Computed values

With r2SCAN shifted to the HSE06 gap, we obtain for ordered Mg0.5Hg0.5S (Cm, monoclinic) a static index of refraction (electronic only) of 2.47, a high-frequency relative permittivity of 6.09, a refractive index n (λ = 589 nm) of 2.65, a birefringence Δn at long wavelengths of 0.640, a birefringence at 589 nm of 0.815 and a direct absorption edge (α = 1 μm⁻¹) of 2.60 eV.
With r2SCAN, we obtain for CrAl5 (R-3c) an average partial charge on chromium by Bader partitioning of -0.34 e and an average partial charge on aluminum by Bader partitioning of 0.07 e.
Calculations on Cr7Zr6 (R-3m, rhombohedral) with PBEsol yield an average energy of a set of vacancies of 2.86 eV.
Calculations on Ga2SSe2 (I41md, tetragonal) (temperature: 600 K) with r2SCAN+rVV10 yield a κph ∥ a of 1.3 W/(m·K), a lattice thermal conductivity along [010] of 1.3 W/(m·K) and a c-axis lattice thermal conductivity of 1.0 W/(m·K).
Calculations on AsCoO4 (I41md, tetragonal) with r2SCAN+U yield a Fröhlich coupling constant α for holes of 2.52, a polaronic binding energy of a hole of 180 meV, a polaron-renormalized hole effective mass of 5.5 m0 and an average energy of the polar longitudinal-optic modes of 69 meV.
Calculations on α-CF4 (C2/c) (at 2 GPa) with HSE06+BSE yield a binding energy of the first direct exciton of 3.378 eV, a lowest bright exciton energy of 9.934 eV and a refractive index at λ = 589 nm from the Bethe–Salpeter equation of 1.380.
Calculations on Cs2CrH5 (P4/mmm) with r2SCAN+rVV10 yield a bulk modulus K of 20 GPa.
Calculations on BaGe4Hf4O20Sr3 (P2, monoclinic) (temperature: 300) with Boltzmann equation in the hybrid HSE06 yield a direction-averaged lattice thermal conductivity κ_lat at 300 K from the HSE06 phonon BTE of 2.40 W/(m·K), a smallest principal value of the HSE06 BTE lattice thermal conductivity tensor at 300 K of 1.89 W/(m·K), a κL anisotropy (max/min) at 300 K from the HSE06 phonon BTE of 1.59, an average frequency-normalised phonon broadening at 300 K at the HSE06 level of 2.9 % and a relative coherence contribution to the lattice thermal conductivity at 300 K (BTE, HSE06) of 21.81 %.
Calculations on ordered Ga0.5Al0.5P (P-4m2, tetragonal) (ε_biax = +1% in the (001) plane) with GFN1-xTB (tight binding) yield a strain energy per atom of 1.405 meV/atom and a mean in-plane stress (negative in compression) of 1.007 GPa.
With r2SCAN, we obtain for TaW3 (Fm-3m, cubic) an avg. on-site spring constant k of Ta of 313 N/m and an avg. on-site spring constant k of W of 294 N/m.
Calculations on AsCsCuNa (P21/m, monoclinic) with r2SCAN+rVV10 yield a n(As 4p) per atom summed over filled states of 4.6 and an occupied As 4p band center relative to the valence band maximum of -1.83 eV.
With r2SCAN+U, we obtain for SrCo3(P2O7)2 (P21/c) (at 300 K) a 50% thermal conductivity accumulation frequency at 100 nm grain size of 67 cm^-1 and a 90% thermal conductivity accumulation frequency at 100 nm grain size of 193 cm^-1.
Calculations on Mn2TaTi3 (P4/mmm, tetragonal) with r2SCAN yield a (ρλ)_max (worst transport axis) of 22.2 ×10⁻¹⁶ Ω m² and a current spin polarisation P of -14 %.
Calculations on a-Al2O3-B2O3 (molar ratio 51:49) with r2SCAN+rVV10 (remark: a learned potential made the glass) yield a Cahill–Pohl κ_min at 300 K of 1.2 W/(m·K), a high-temperature limit of the Cahill-Pohl minimum thermal conductivity of 1.5 W/(m·K), a P-wave velocity VP of 6.26 km/s and a transverse elastic wave velocity of 3.51 km/s.
Calculations on FeSc2SnO6 (P1) with r2SCAN+U yield a gravimetric heat capacity at constant volume (298 K) of 0.535 J g⁻¹ K⁻¹.
With r2SCAN, we obtain for the Ge_In defect (site 1 of 4) in ordered InP0.875As0.125 (Pmmm, orthorhombic) (on 1 of 16 sublattice sites) a ΔE_sub of 0.69 eV.